Computed values

BaAl2Sn2 [Pnma]; DFT (r2SCAN); mean Bader basin volume (Ba): 29.8 Å³; mean Bader basin volume (Al): 14.8 Å³; mean Bader basin volume (Sn): 43.1 Å³
Li2InGaSe4 [I-4], at 6 GPa; DFT (r2SCAN); lowest optical phonon at the zone centre (negative if imaginary): 57.93 cm⁻¹; mean electronic relative permittivity: 5.543; long-wavelength refractive index (mean over directions): 2.354; birefringence (extraordinary less ordinary index): 0.052